DFT results

Within PBEsol+D3(BJ), AlCdSbSe (R3m, rhombohedral) (-3% biaxial strain in the (0001) plane, other dimensions held) is found to have a strain-induced change in total energy of 22.72 meV atom⁻¹ and a direction-averaged in-plane stress σ_ip (positive for tension) of -4.524 GPa.
Mg2SSe (P-4m2, tetragonal) (+0.5% biaxial strain in the (100) plane) was studied in PET-MAD-S 1.6 (machine-learned potential), where its strain-induced change in total energy equals 0.335 meV atom⁻¹ and its direction-averaged in-plane stress σ_ip (positive for tension) equals 0.445 GPa.
ZnHg2Cd2Se3S2 (Cm, monoclinic) (-1% biaxial strain in the (100) plane) was studied in r2SCAN, where its strain-induced change in total energy equals 1.368 meV atom⁻¹ and its direction-averaged in-plane stress σ_ip (positive for tension) equals -0.770 GPa.
Within PBEsol, BiTa2K3O9 (P-3m1, trigonal) (+0.75% biaxial strain in the (0001) plane) is found to have a strain-induced change in total energy of 1.408 meV atom⁻¹ and a direction-averaged in-plane stress σ_ip (positive for tension) of 2.261 GPa.